Simulation summary

Calculations on tetragonal chromium monoboride with r2SCAN yield a D_calc of 6.33 g/cm³, an E_coh per atom of 5.26 eV/atom and a D(E_F) of 0.474 per eV per atom. When it is measured, the density is 6200 kg/m³ (tetragonal).
With r2SCAN+U, we obtain for nickel palladium oxide (Ni2PdO4) (space group #65) a D_calc of 6.40 g/cm³.
Calculations on the Sc-Pd-Hg compound ScPd2Hg (space group #225) with r2SCAN yield a D_calc of 10.97 g/cm³, an E_coh per atom of 3.86 eV/atom and a D(E_F) of 0.58 per eV per atom.
Calculations on cesium lithium sulfide (CsLiS) (space group #129) with r2SCAN yield a D_calc of 3.65 g/cm³, an E_hull (compound itself excluded from the hull) of -12 meV atom⁻¹ and an E_coh per atom of 3.12 eV/atom.